{"formula": "Co6Zn3Si2Ge", "sg": "No. 65", "case": "+2% (001) biaxial strain", "xc": "DFT-r2SCAN", "longest center-to-vertex distance in the Co coordination polyhedron [Å]": 2.845, "lattice strain Δd/d_0 of the (001) planes [%]": -2.485}